{"compound": "Rb3ThPu2Se6", "space_group": "C2/m", "method": "r2SCAN+rVV10", "Vzz(Th) [×10²¹ V/m²]": 9.35, "(Vxx − Vyy)/Vzz at the Th site": 0.13, "abs(CQ) for Th [MHz]": 703, "highest-frequency Th NQR line [MHz]": 210}
{"compound": "MnP₂O₇", "space_group": "P2₁", "method": "r2SCAN+U", "closest P–O contact distance [Å]": 1.51, "closest Mn–O contact distance [Å]": 1.87}
{"compound": "lithium copper oxide (Li₆CuO₄)", "space_group": "P4₂/nmc", "method": "DFT (r2SCAN)", "in-plane (ab) hole effective mass [mₑ]": 2.6, "effective hole mass along the crystallographic c axis [mₑ]": 35}
{"compound": "Bi₂OS₂", "space_group": "P4/nmm", "method": "r2SCAN+rVV10", "ω_max [cm⁻¹]": 513, "highest longitudinal-optic mode frequency at the Brillouin zone centre [cm⁻¹]": 513, "arithmetic mean of the phonon frequencies [cm⁻¹]": 181, "first-moment Debye temperature [K]": 347, "maximum phonon gap width Δω_max [cm⁻¹]": 0, "energy of zero-point lattice vibrations [meV atom⁻¹]": 33.7}
{"compound": "Li₂VO(SO₄)₂", "space_group": "I4cm", "method": "r2SCAN+U", "Vzz(Li) [×10²¹ V/m²]": 0.097, "(Vxx − Vyy)/Vzz at the Li site": 0.37, "abs(CQ) for Li [MHz]": 0.094, "highest-frequency Li NQR line [MHz]": 0.048, "Vzz(V) [×10²¹ V/m²]": 5.90, "(Vxx − Vyy)/Vzz at the V site": 0.00}
{"compound": "Hg4ZnSe5", "space_group": "R3m", "method": "PET-OMat-S (machine-learned potential)", "lowest Γ-point phonon frequency excluding acoustic modes (imaginary reported as negative) [cm⁻¹]": 19.18}
{"compound": "Y₂SbSe", "space_group": "P4/mmm", "method": "DFT (PBEsol)", "elastic stiffness coefficient c13 [GPa]": 18.11, "elastic stiffness coefficient c33 [GPa]": 192.7, "elastic stiffness coefficient c44 [GPa]": 26.60, "Poisson's ratio from the Hill-averaged bulk and shear moduli": 0.258, "longitudinal sound speed in the polycrystalline material [km s⁻¹]": 4.658, "polycrystalline shear wave velocity [km s⁻¹]": 2.660}
{"compound": "Ta2Nb3B6", "space_group": "Cmmm", "method": "DFT (r2SCAN)", "remark": "metallic, and in good metals electrons carry most of the heat", "bulk modulus divided by modulus of rigidity": 1.31, "longitudinal wave velocity [km s⁻¹]": 7.69, "S-wave velocity VS [km s⁻¹]": 4.73, "average sound speed v_avg [km s⁻¹]": 5.22, "characteristic Debye temperature Θ [K]": 704, "minimum lattice contribution to the thermal conductivity [W/m-K]": 2.0}
{"compound": "Y₅SeS₅", "space_group": "C2/m", "method": "DFT (r2SCAN)", "closest Y–S contact distance [Å]": 2.69, "closest Y–Se contact distance [Å]": 2.78}
{"compound": "Sc₈PSe₃S₃", "space_group": "R-3m", "method": "DFT (r2SCAN)", "number of electrons in occupied 3d states per Sc atom": 2.0, "Sc 3d-band center vs. EF (occupied states) [eV]": -3.00, "number of electrons in occupied 3p states per P atom": 4.0, "P 3p-band center vs. EF (occupied states) [eV]": -3.70, "number of electrons in occupied 4p states per Se atom": 4.8, "Se 4p-band center vs. EF (occupied states) [eV]": -4.88}
{"compound": "magnesium vanadium oxide (MgVO₃)", "space_group": "P-1", "method": "DFT (r2SCAN)", "maximum magnetic moment on an individual atom [μB]": 0.73, "magnetisation μ0M [T]": 0.00, "lowest energy among non-FM spin configurations, referenced to FM [meV per magnetic atom]": -14}
{"compound": "C12H12HoNaO12", "space_group": "C2221", "system": "(021) surface, ending in HO (out of CHO2) over O, half a plane of O, CO (out of CHO2) and C2H2, from the bulk band edges", "method": "r2SCAN+rVV10", "remark": "4f levels left out", "conduction band minimum below the vacuum level [eV]": 4.06}